DFT (PBEsol) predicts that AlTiCN (space group P3m1) has a unit cell volume (4 atoms) of 43.72 Å³.
PET-OMat-S (machine-learned potential) predicts that BAlN2 (space group Pmn2_1) has a unit cell volume of 65.13 Å³, a number of atoms in the cell of 8 and a volume per atom of 8.141 Å³.